Simulation summary

Compound  Space group  Theory  Theoretical lowest direct bandgap including spin-orbit interaction [eV]
ordered AuGaSe₀.₅S₁.₅  C2, No. 5  DFT-r2SCAN  1.89
I6 K3 Sb1  P2₁/c, No. 14  r²SCAN+rVV10  2.57
Cu1 Te2 Y1  Pnma, No. 62  r²SCAN+rVV10  0.59
K2 Pb2 Se2 Te1  C2/m, No. 12  r²SCAN+rVV10  0.72
In7 Te10  R32, No. 155  r²SCAN+rVV10  1.24
P2 Pb1 Rb4 Se8  Ibam, No. 72  r²SCAN+rVV10  1.89
H5 Pt1 Rb3  P4/mbm, No. 127  DFT-r2SCAN  3.42
Bi1 O4 Rb2 Y1  P2/m, No. 10  DFT-r2SCAN  2.33
Br6 Cs2 Pb1 Zn1  Fm3̄m, No. 225  r²SCAN+rVV10  2.71
N1 O1 Pa1  Pnma, No. 62  DFT-r2SCAN  2.31
Br7 Na2 Rb1 Sn2  Imm2, No. 44  r²SCAN+rVV10  1.09
Se3 Sn1 Ti1  Pnma, No. 62  r²SCAN+rVV10  0.25